First-principles data

compound; space group; theory; result
Au1 Ir2 Zn3; P4/mmm; PBEsol; "cell volume 83.72 Å³; number of atoms in the cell 6; volume per atom 13.95 Å³"
Ba2F2BrI; P4mm; r2SCAN; cell volume (6 atoms) 166.8 Å³
Ag1 S4 Sc1 Sn1; Imma; PBEsol; "cell volume (Z = 4) 605.7 Å³; volume per atom 21.63 Å³"
As4 Mg1 Zn5; P-42m; PET-OMat-S (machine-learned potential); "cell volume 216.9 Å³; number of formula units Z 1"
hexagonal zinc telluride; P6_3mc; LDA; cell volume (Z = 2) 106.8 Å³
Ba4SbSe2Br; I4/mmm; optB88-vdW; cell volume (16 atoms) 637.8 Å³
La3 N1 Zn1; P4/mmm; PET-OMat-S (machine-learned potential); "cell volume 122.7 Å³; number of formula units Z 1"
Br3 Hg3 Sb1; Pm; r2SCAN+rVV10; "cell volume 235.3 Å³; number of formula units Z 1"
Mo2 Se3 Te1; P3m1; PBE+D3(BJ); "cell volume 124.6 Å³; number of formula units Z 1"
Hg3CdSeTe3; Pmm2; r2SCAN; cell volume (8 atoms) 271.3 Å³
Ba1 Cl2 Na4 S2; P4/mmm; PBEsol; "cell volume (9 atoms) 265.7 Å³; volume per atom 29.53 Å³"
Ag1 Sc3 Zn8; P3m1; HSE06; "cell volume (12 atoms) 200.1 Å³; volume per atom 16.67 Å³"
Al1 As1 In1 Sb1; R3m; PBE; "cell volume (hexagonal axes) 286.6 Å³; number of formula units Z 3"
B2 Mo1 Nb1; Amm2; r2SCAN; "cell volume 86.61 Å³; number of formula units Z 2; volume per atom 10.83 Å³"
Ca1 Cl6 Ge1 Na2; R3; vdW-DF-C09; "cell volume (hexagonal axes) 746.9 Å³; number of atoms in the cell 30; volume per atom 24.90 Å³"
Mn1 S1 Se3 Y2; R-3m; PBEsol; "cell volume (hexagonal axes, 42 atoms) 1079 Å³; volume per atom 25.69 Å³"